According to DFT-PBEsol, CV2 (P-3m1) (+3% uniaxial strain along [0001], other dimensions held) has an electronic density of states near the Fermi level (within about 0.2 eV) of 0.514 states/eV per atom, an average band velocity magnitude at EF of 2.050 10⁵ m/s, a strain energy per atom of 13.06 meV atom⁻¹ and a uniaxial stress (tension positive) of 12.84 GPa.
According to DFT-HSE06, the (010) C18H20CuN4O6 surface (P-1) (top layer H, then O (out of COH), N, H, C, CH (out of COH), CH, C and C, from the bulk band edges) has a surface IP of 6.00 eV.
At the r²SCAN with spin–orbit coupling level, HfZrTiNi2Pd2As4 (Pm) (remark: The undoped crystal's own electrons and holes change the coefficient by 10 μV/K or more up to 10²⁰ per cm³ at 300 K, up to 10²¹ at 600 K and up to 10²¹ at 900 K, and the second set's often at heavier doping and lower temperature too. Those values, of which some even have their sign reversed, hang on the overlap, and on giving electrons and holes the same relaxation time. r2SCAN can close a real gap. HSE06 gives these bands no gap) shows an intrinsic Seebeck coefficient at 300 K with DOS scattering of 5 μV K⁻¹, an intrinsic Seebeck coefficient at 600 K with DOS scattering of 17 μV K⁻¹ and an intrinsic Seebeck coefficient at 900 K with DOS scattering of 28 μV K⁻¹.
According to DFT-r2SCAN, PdCuGa (C2/m) has an intraband plasma frequency of 6.91 eV, a square root of the mean-square Fermi velocity of 8.73 ×10⁵ m/s, a figure of merit ρ0λ of 9.71 ×10⁻¹⁶ Ω m², a minimum unscreened plasma frequency of 5.60 eV, an ωp,max of 7.77 eV and a resistivity–mean free path product along the best axis of 8.42 ×10⁻¹⁶ Ω m².
According to r²SCAN with HSE06 band edges, V_O in BiZnO3 (R3) (9b site (0.01, 0.31, 0.88)) (remark: further charges may be stable) has a (0/2+) level relative to the valence band maximum of 0.76 eV, a (0/2+) level's depth below the conduction band minimum of 0.71 eV, a (2-/0) level relative to the valence band maximum of 1.10 eV and a (2-/0) level's depth below the conduction band minimum of 0.37 eV.
According to SOGGA, Ta2Nb5V5 (P2/c) (2 + 2 superlattice) has a formation energy per atom of 0.04 eV per atom.
At the HSEsol level, Pt2NiPdGe2 (P-4m2) shows an electronic density of states near the Fermi level (within about 0.2 eV) of 0.100 states/eV per atom.
At the DFT-r2SCAN level, Y5Ir4Cu (P4/mmm) shows a d(log moment)/d(log volume) of 16.6 and a hydrostatic bulk modulus of 114 GPa.
At the r²SCAN with spin–orbit coupling level, Rh5CuZn4 (P4/mmm) shows a magnetic anisotropy constant K of 0.36 MJ/m³, an E_MCA of 0.15 meV per magnetic atom and a spin-only magnetisation of 0.08 T.
At the r²SCAN with spin–orbit coupling level, B2 ZrZn (remark: The undoped crystal's own electrons and holes change the coefficient by 10 μV/K or more up to 10²¹ per cm³ at 300 K, up to 10²¹ at 600 K and up to 10²¹ at 900 K, and the second set's often at heavier doping and lower temperature too. Those values hang on the overlap, and on giving electrons and holes the same relaxation time. HSE06 gives these bands no gap) shows an intrinsic electrical conductivity divided by the relaxation time at 300 K of 72 ×10¹⁸ per Ω m s, an intrinsic electrical conductivity divided by the relaxation time at 600 K of 87 ×10¹⁸ per Ω m s and an intrinsic electrical conductivity divided by the relaxation time at 900 K of 110 ×10¹⁸ per Ω m s.
At the r²SCAN+rVV10 level, cubic SrVO3 (Pm-3m) shows a crystallographic density Dx of 5.51 g/cm3, a decomposition energy (negative if stable) of -31 meV atom⁻¹, an E_coh of 6.20 eV per atom and a density of states at the Fermi level of 0.27 per eV per atom.
At the rSCAN level, GaB3N4 (P-43m) shows a calculated band-gap energy of 4.27 eV.